compound & symmetry & case & functional & remark & energy relative to the ferromagnetic start [meV per Mn atom] \\
\hline
MnMg$_2$Cl$_6$ & C2/m & collinear AFM, moments changing sign from one (110) plane to the next & LDA & doubtful: it includes the strain energy of another functional's geometry & -13.27 \\